Computed values

DFT (r2SCAN) gives Ga4O8Si (C2/m, No. 12) a mass that the first step takes up as Ni of 114.7 %.